r²SCAN+rVV10 gives BrCdCl4Ga (C2/m, No. 12) an occupation n_4d per Cd atom of 10, an occupied Cd 4d band center relative to the valence band maximum of -7.36 eV, an occupation n_4s per Ga atom of 0.9, an occupied Ga 4s band center relative to the valence band maximum of -8.12 eV, an occupation n_4p per Ga atom of 1.5 and an occupation n_4p per Br atom of 5.5.

r2SCAN gives the Hf-Zn-Ga compound HfZn2Ga2 (Cmcm, No. 63) an occupation n_5d per Hf atom of 3.5, a Hf 5d-band center vs. E_F (occupied states) of -2.34 eV, an occupation n_3d per Zn atom of 10, a Zn 3d-band center vs. E_F (occupied states) of -7.82 eV, an occupation n_4s per Ga atom of 1.1 and a Ga 4s-band center vs. E_F (occupied states) of -6.36 eV.

r2SCAN gives the Ru-Cu-Zn compound RuCu2Zn8 (C2/m, No. 12) an occupation n_4d per Ru atom of 8.1, a Ru 4d-band center vs. E_F (occupied states) of -2.20 eV, an occupation n_3d per Cu atom of 9.8, a Cu 3d-band center vs. E_F (occupied states) of -3.53 eV, an occupation n_3d per Zn atom of 10 and a Zn 3d-band center vs. E_F (occupied states) of -7.82 eV.

r2SCAN predicts that perovskite GaO3Y (Pnma, No. 62) has an occupation n_2p per O atom of 5.0 and an occupied O 2p band center relative to the valence band maximum of -1.69 eV.

r²SCAN+rVV10 gives Mn2Zr3Se8 (C2/m) an occupation n_3d per Mn atom of 5.3, an occupied Mn 3d band center relative to the valence band maximum of -2.99 eV, an occupation n_4d per Zr atom of 2.7, an occupation n_4p per Se atom of 4.7 and an occupied Se 4p band center relative to the valence band maximum of -2.75 eV.

r2SCAN gives SbSc6Se3Si2 (C2/m, No. 12) an occupation n_3d per Sc atom of 1.8, a Sc 3d-band center vs. E_F (occupied states) of -2.68 eV, an occupation n_3p per Si atom of 3.4, a Si 3p-band center vs. E_F (occupied states) of -1.96 eV, an occupation n_5s per Sb atom of 1.6 and a Sb 5s-band center vs. E_F (occupied states) of -9.91 eV.

r2SCAN predicts that the lithium silver sulfide LiAgS (Cmme, No. 67) has an occupation n_4d per Ag atom of 9.8, an occupied Ag 4d band center relative to the valence band maximum of -3.70 eV, an occupation n_3p per S atom of 5.2 and an occupied S 3p band center relative to the valence band maximum of -2.54 eV.

r2SCAN gives the yttrium aluminum silicide Y3Al4Si2 (P-62m, No. 189) an occupation n_4d per Y atom of 2.3, an Y 4d-band center vs. E_F (occupied states) of -2.56 eV, an occupation n_3p per Al atom of 2.1, an Al 3p-band center vs. E_F (occupied states) of -3.73 eV, an occupation n_3p per Si atom of 3.0 and a Si 3p-band center vs. E_F (occupied states) of -3.01 eV.